Calculations on Sc$_{2}$PSb (C2/m) with rev-vdW-DF2 yield a unit cell volume of 173.8 Å³, a number of formula units Z of 2 and a volume per atom of 21.73 Å³.
Calculations on Sn$_{2}$NF (Pmn2$_{1}$) with rev-vdW-DF2 yield a unit cell volume of 150.9 Å³ and a number of atoms in the cell of 8.
Calculations on CaNi$_{2}$Fe(PO$_{4}$)$_{3}$ (Imma) with r2SCAN+U yield a unit cell volume (76 atoms) of 872.5 Å³.
With MACE-MPA-0 (machine-learned potential), we obtain for OsAgO$_{4}$ (I$\bar{4}$) (remark: doubtful: it relaxed to a cell whose proportions differ from the given one's by over 8%) a unit cell volume (12 atoms) of 281.4 Å³.
Calculations on YCrNi$_{6}$ (P4/mmm) with DFT-r2SCAN yield a unit cell volume (8 atoms) of 99.52 Å³ and a volume per atom of 12.44 Å³.
With MACE-MPA-0 (machine-learned potential), we obtain for Ni$_{6}$Ag$_{2}$SnPb$_{11}$ (Pm) a unit cell volume (20 atoms) of 466.6 Å³ and a volume per atom of 23.33 Å³.
Calculations on AsOF (P2$_{1}$) with HSE06+D3(BJ) yield a unit cell volume of 101.9 Å³ and a number of atoms in the cell of 6.
Calculations on BiSeI (Pnma) with revPBE (remark: it relaxed far from the starting structure) yield a unit cell volume of 685.9 Å³, a number of atoms in the cell of 12 and a volume per atom of 57.16 Å³.
With DFT-r2SCAN, we obtain for Zr$_{5}$Si$_{3}$B (P6$_{3}$/mcm) a unit cell volume of 315.7 Å³ and a number of atoms in the cell of 18.
Calculations on Sc$_{3}$Mg$_{2}$NiSi$_{3}$ (Amm2) with DFT-r2SCAN yield a unit cell volume of 311.6 Å³, a number of formula units Z of 2 and a volume per atom of 17.31 Å³.
With DFT-r2SCAN, we obtain for SrAlSi$_{3}$ (I4mm) a unit cell volume (Z = 2) of 203.0 Å³ and a volume per atom of 20.30 Å³.
With SCAN, we obtain for CdO (F$\bar{4}$3m) a unit cell volume (8 atoms) of 131.1 Å³.